First-principles data

| Compound | Symmetry | System | Theory | Remark | Result |
|---|---|---|---|---|---|
| NaDySe$_2$ | #166 | interstitial Dy | r2SCAN+rVV10 with HSE06 band edges | further charges may be stable | N$_{unpaired}$ (excluding 4f, q = +3) 0.00; N$_{unpaired}$ (excluding 4f, q = +2) 1; N$_{unpaired}$ (excluding 4f, q = +1) 0.00 |
| BaSr2F6 | I4/mmm | Sm on Sr's site | r2SCAN with HSE06 band edges | - | N$_{unpaired}$ (excluding 4f, q = +1) 0.00; N$_{unpaired}$ (excluding 4f, q = 0) 1 |